Calculated properties

| Crystal | Space group | Theory | Result |
|---|---|---|---|
| cerium phosphide | Fm-3m, cubic | SevenNet-l3i5 (machine-learned potential) | cell volume V (Z = 4) 194.9 Å³ |
| GeSnSe2 | P4/mmm, tetragonal | r2SCAN | volume of the conventional unit cell 99.25 Å³; number of formula units Z 1 |
| AsS2 | P-3m1, trigonal | SCAN+rVV10 | cell volume 60.72 Å³; number of atoms in the cell 3; volume per atom 20.24 Å³ |
| Sb4SiSe4S4 | Imm2, orthorhombic | WC | cell volume 701.7 Å³; number of formula units Z 2 |